Task: estimate the PBEsol+DMFT result for B2 NiAl in Pm-3m (-2% uniaxial strain along [110]).
Answer: linear specific heat coefficient γ 1.974 mJ/(mol K²)

Task: estimate the PBEsol+DMFT result for CuAl2-type iron digermanide (FeGe2).
Answer: linear specific heat coefficient γ 26.016 mJ/(mol K²)

Q: What does PBEsol+DMFT give for D022 Pd₃V (+3% [100]/[001] shear strain)?
A: The linear specific heat coefficient γ is 15.764 mJ/(mol K²).

Q: What does PBEsol+DMFT give for Ti₆MoNb in P4/mmm?
A: The linear specific heat coefficient γ is 36.528 mJ/(mol K²).

Task: estimate the PBEsol+DMFT result for TaNb2MoP4 in P3m1.
Answer: linear specific heat coefficient γ 6.856 mJ/(mol K²)

Q: What does PBEsol+DMFT give for the (110) surface of Al₂Co₃Mg in P4/mmm (8.1 Å thick layer)?
A: The linear specific heat coefficient γ is 41.544 mJ/(mol K²).

Task: estimate the PBEsol+DMFT result for PdZrSi in Pnma.
Answer: linear specific heat coefficient γ 0.504 mJ/(mol K²)

Task: estimate the PBEsol+DMFT result for a film, in (101̄1) orientation, of hafnium diboride (HfB₂) (~15 Å thick, outermost Hf replaced by V).
Answer: linear specific heat coefficient γ 1.413 mJ/(mol K²)

Task: estimate the PBEsol+DMFT result for ordered HfZr₀.₂₅Ti₀.₇₅O in Cm (under biaxial strain of -1.6% in the (010) plane).
Answer: linear specific heat coefficient γ 2.304 mJ/(mol K²)

Task: estimate the PBEsol+DMFT result for Al₃Co₂ in I4/mmm.
Answer: linear specific heat coefficient γ 19.145 mJ/(mol K²)

Task: estimate the PBEsol+DMFT result for the (010) surface of Ga₅Co₆Ge in Cmmm (6.0 Å thick layer).
Answer: linear specific heat coefficient γ 41.66 mJ/(mol K²)

Q: What does PBEsol+DMFT give for Al₈Fe₄Ti in I4/mmm (P = 5 GPa)?
A: The linear specific heat coefficient γ is 138.1 mJ/(mol K²).

Q: What does PBEsol+DMFT give for NbHfPb₂O₆ in Fm3̄m?
A: The linear specific heat coefficient γ is 16.65 mJ/(mol K²).

Q: What does PBEsol+DMFT give for FeCr₃Ta₂ in R3̄m?
A: The linear specific heat coefficient γ is 31.212 mJ/(mol K²).

Task: estimate the PBEsol+DMFT result for AuNb₂C in R3̄m.
Answer: linear specific heat coefficient γ 5.360 mJ/(mol K²)

Q: What does PBEsol+DMFT give for AlNi₂Ba₂ in Immm?
A: The linear specific heat coefficient γ is 10.800 mJ/(mol K²).

Q: What does PBEsol+DMFT give for CrB4 in Pnnm?
A: The linear specific heat coefficient γ is 1.160 mJ/(mol K²).

Task: estimate the PBEsol+DMFT result for the (100) surface of ScRhPtSn in I-4m2 (4.2 Å film).
Answer: linear specific heat coefficient γ 3.664 mJ/(mol K²)

Task: estimate the PBEsol+DMFT result for NbZr₂C₂N in P3̄m1.
Answer: linear specific heat coefficient γ 3.210 mJ/(mol K²)

Q: What does PBEsol+DMFT give for Nb2FeCo2 in Immm?
A: The linear specific heat coefficient γ is 38.195 mJ/(mol K²).

Q: What does PBEsol+DMFT give for PdAu4Ag3 in I4/mmm (+2.4% biaxial strain in the (001) plane)?
A: The linear specific heat coefficient γ is 5.352 mJ/(mol K²).

Task: estimate the PBEsol+DMFT result for Cr₂Ta₄C₃ in P3m1.
Answer: linear specific heat coefficient γ 8.568 mJ/(mol K²)

Task: estimate the PBEsol+DMFT result for Ag₂Co₃Mo₃ in Pmm2.
Answer: linear specific heat coefficient γ 65.512 mJ/(mol K²)

Task: estimate the PBEsol+DMFT result for Hf3Nb3Ir2 in Pmm2.
Answer: linear specific heat coefficient γ 16.208 mJ/(mol K²)